Calculated properties

Formula	Symmetry	Method	Result
CaAc2Te3	Immm	r2SCAN+rVV10	density 6.84 g/cm³; energy above competing phases 32 meV/atom; cohesive energy 4.69 eV/atom; states at Fermi level 0.45 per eV per atom
Li4H3I	Pm-3m	PBEsol	density 2.111 g/cm³; mean distance to the nearest neighbour 2.494 Å; lattice constant a 4.987 Å; mean distance from H to its 6 nearest neighbours 2.494 Å; mean distance from I to its 6 nearest neighbours 2.494 Å
barium platinate (BaPtO3)	P63/mmc	r2SCAN	density 8.24 g/cm³; energy above competing phases 43 meV/atom; cohesive energy 4.92 eV/atom
CsCrCl3	P21/c	r2SCAN+rVV10	density 3.44 g/cm³; energy above competing phases 38 meV/atom; cohesive energy 3.54 eV/atom
lead-zinc melilite (Pb2ZnSi2O7)	-	vdW-DF3-opt2	density 6.27 g/cm³; energy above competing phases -8 meV/atom
RbZrSF3	Pmma	r2SCAN+rVV10	density 3.99 g/cm³; energy above competing phases 64 meV/atom; cohesive energy 5.29 eV/atom
MgTiO	P3m1	r2SCAN+rVV10	density 3.96 g/cm³; cohesive energy 5.10 eV/atom; states at Fermi level 0.193 per eV per atom
Ra2SrCa	P4/mmm	PBEsol	density 4.31 g/cm³; states at Fermi level 1.18 per eV per atom
PuNi3-type YIr3	-	r2SCAN	density 15.75 g/cm³; energy above competing phases 12 meV/atom; cohesive energy 7.02 eV/atom; states at Fermi level 0.91 per eV per atom
cubic antiperovskite Sr3BiN	-	r2SCAN+rVV10	density 5.74 g/cm³; energy above competing phases -177 meV/atom; cohesive energy 3.75 eV/atom
Co8H	R-3m	r2SCAN	density 8.80 g/cm³; cohesive energy 4.43 eV/atom; states at Fermi level 0.56 per eV per atom
SrLaZnInSe5	Cmc21	r2SCAN+rVV10	density 5.90 g/cm³; energy above competing phases 43 meV/atom; cohesive energy 4.20 eV/atom